[r2SCAN+rVV10] Tb (0001)/MgPd (110) junction: work per unit area to separate the interface into two free surfaces = 2.51 J m-2, shortest distance across the interface = 2.81 Å, work function of Tb minus that of MgPd = -0.832 eV
[r2SCAN+rVV10] ε-GaSe (0001)/AgScSe2 (10-10) junction: work per unit area to separate the interface into two free surfaces = 0.245 J m-2, shortest distance across the interface = 3.62 Å, interface dipole = -0.185 eV
[r2SCAN+rVV10] NiB (010)/SrBiO3 (010) junction (remark: this method failed a lab check: work of separation): work per unit area to separate the interface into two free surfaces = 1.79 J m-2
[r2SCAN+rVV10] ScAlN2 (100) [wurtzite (11-20)]/hexagonal MoTe2 (0001) junction: work per unit area to separate the interface into two free surfaces = 0.524 J m-2, shortest distance across the interface = 3.10 Å, interface dipole = -0.983 eV